DFT results

crystal; space group; functional; result
tetragonal Mg2TaTi; P4/mmm, #123; HISS; "unit cell volume (Z = 1) 77.82 Å³; volume per atom 19.46 Å³"
CuAu-ordered Ga2AsP; -; DFT (PBEsol); "unit cell volume 87.11 Å³; number of formula units Z 1"
monoclinic HfS3; P2_1/m, #11; PET-OMAD-S+D3(BJ) (machine-learned potential); "conventional cell volume 150.3 Å³; number of atoms in the cell 8; volume per atom 18.79 Å³"
tetragonal LiInO; P4/mmm, #123; DFT-LDA; "volume of the unit cell 38.46 Å³; number of formula units Z 1"